DFT results

r²SCAN+U gives MnTi4(PO4)6 in R-3 (calculated at 300 K) a frequency below which heat is carried (50%) of 75 cm-1 and a frequency below which heat is carried (90%) of 322 cm-1. DFT (r2SCAN) predicts that double perovskite Sr2SmSbO6 (calculated at 600 K) has a frequency below which heat is carried (50%) of 56 cm-1 and a frequency below which heat is carried (90%) of 216 cm-1. DFT (r2SCAN) predicts that SrEr2O4 in Pnma (calculated at 300 K) has a frequency below which heat is carried (50%) of 62 cm-1 and a frequency below which heat is carried (90%) of 148 cm-1. DFT (r2SCAN) predicts that ZrAl8C7 in R-3m (calculated at 600 K) has a frequency below which heat is carried (50%) of 162 cm-1 and a frequency below which heat is carried (90%) of 416 cm-1. r²SCAN+U gives Ba3CoRu2O9 in P-3m1 (at 600 K) a frequency below which heat is carried (50%) of 67 cm-1 and a frequency below which heat is carried (90%) of 201 cm-1. DFT (r2SCAN) gives LiSbF6 (lithium hexafluoroantimonate) in R-3 (calculated at 300 K) a frequency below which heat is carried (50%) of 47 cm-1 and a frequency below which heat is carried (90%) of 180 cm-1. DFT (r2SCAN) gives NdGaO3 in Pnma (at 600 K) a frequency below which heat is carried (50%) of 64 cm-1 and a frequency below which heat is carried (90%) of 296 cm-1. DFT (r2SCAN) predicts that Li4SeO5 in C2/c (at 600 K) has a frequency below which heat is carried (50%) of 77 cm-1 and a frequency below which heat is carried (90%) of 163 cm-1. DFT (r2SCAN) predicts that LaSbO4 in C2/c (at 600 K) has a frequency below which heat is carried (50%) of 66 cm-1 and a frequency below which heat is carried (90%) of 259 cm-1. DFT (r2SCAN) predicts that Al2AsP in P-4m2 (at 600 K) has a frequency below which heat is carried (50%) of 73 cm-1 and a frequency below which heat is carried (90%) of 162 cm-1. r²SCAN+rVV10 gives Tl2PbHfS4 in C2/c (at 300 K) a frequency below which heat is carried (50%) of 24 cm-1 and a frequency below which heat is carried (90%) of 90 cm-1. DFT (r2SCAN) predicts that Ca6SnO8 in Fm-3m (calculated at 600 K) has a frequency below which heat is carried (50%) of 74 cm-1 and a frequency below which heat is carried (90%) of 239 cm-1. r²SCAN+rVV10 predicts that Ag2MgSiTe4 in I-42m (at 300 K) has a frequency below which heat is carried (50%) of 27 cm-1 and a frequency below which heat is carried (90%) of 89 cm-1. DFT (r2SCAN) predicts that NdTaO4 in P2/c (at 600 K) has a frequency below which heat is carried (50%) of 65 cm-1 and a frequency below which heat is carried (90%) of 356 cm-1. DFT (r2SCAN) predicts that K2NaAlF6 (dipotassium sodium hexafluoroaluminate) in Fm-3m (calculated at 300 K) has a frequency below which heat is carried (50%) of 62 cm-1 and a frequency below which heat is carried (90%) of 217 cm-1. r²SCAN+rVV10 predicts that GeAsTe in Pnna (calculated at 300 K) has a frequency below which heat is carried (50%) of 28 cm-1 and a frequency below which heat is carried (90%) of 82 cm-1. r²SCAN+rVV10 predicts that CsLa2CuSe4 in Cmcm (calculated at 300 K) has a frequency below which heat is carried (50%) of 35 cm-1 and a frequency below which heat is carried (90%) of 86 cm-1. DFT (r2SCAN) predicts that Dy2W3O12 (dysprosium tungstate) in C2/c (calculated at 300 K) has a frequency below which heat is carried (50%) of 47 cm-1 and a frequency below which heat is carried (90%) of 257 cm-1. DFT (r2SCAN) gives DyPS4 in I41/acd (at 300 K) a frequency below which heat is carried (50%) of 30 cm-1 and a frequency below which heat is carried (90%) of 60 cm-1. r²SCAN+U+rVV10 gives CrCl3 in C2/m (at 600 K) a frequency below which heat is carried (50%) of 64 cm-1 and a frequency below which heat is carried (90%) of 157 cm-1. r²SCAN+U predicts that Mg14ZnNiO16 in P4/mmm (calculated at 600 K) has a frequency below which heat is carried (50%) of 72 cm-1 and a frequency below which heat is carried (90%) of 352 cm-1. DFT (r2SCAN) predicts that Sc4SbN3 in P63/mmc (at 300 K) has a frequency below which heat is carried (50%) of 116 cm-1 and a frequency below which heat is carried (90%) of 263 cm-1. r²SCAN+rVV10 gives BaCu2SnSe4 (CBTSe) in Ama2 (calculated at 300 K) a frequency below which heat is carried (50%) of 27 cm-1 and a frequency below which heat is carried (90%) of 48 cm-1. r²SCAN+U gives sarcopside-type nickel phosphate (calculated at 300 K) a frequency below which heat is carried (50%) of 73 cm-1 and a frequency below which heat is carried (90%) of 150 cm-1. r²SCAN+rVV10 predicts that Cu2WS4 in P-42m (at 600 K) has a frequency below which heat is carried (50%) of 43 cm-1 and a frequency below which heat is carried (90%) of 108 cm-1. DFT (r2SCAN) gives BaZn(CO3)F2 in P63/m (at 300 K) a frequency below which heat is carried (50%) of 52 cm-1 and a frequency below which heat is carried (90%) of 244 cm-1. DFT (r2SCAN) gives AgCr2S4 in Fd-3m (calculated at 300 K) a frequency below which heat is carried (50%) of 39 cm-1 and a frequency below which heat is carried (90%) of 143 cm-1. DFT (r2SCAN) gives Mg2Si in Fm-3m (at 300 K) a frequency below which heat is carried (50%) of 130 cm-1 and a frequency below which heat is carried (90%) of 237 cm-1. DFT (r2SCAN) gives GeIrS in P21/c (calculated at 300 K) a frequency below which heat is carried (50%) of 70 cm-1 and a frequency below which heat is carried (90%) of 117 cm-1. DFT (r2SCAN) predicts that Cu2InGaSe4 in I-4 (calculated at 300 K) has a frequency below which heat is carried (50%) of 26 cm-1 and a frequency below which heat is carried (90%) of 63 cm-1. DFT (r2SCAN) predicts that ullmannite-type BiIrTe (calculated at 600 K) has a frequency below which heat is carried (50%) of 51 cm-1 and a frequency below which heat is carried (90%) of 99 cm-1. DFT (r2SCAN) gives Pr3Si2O7Cl3 in P21 (calculated at 600 K) a frequency below which heat is carried (50%) of 43 cm-1 and a frequency below which heat is carried (90%) of 290 cm-1.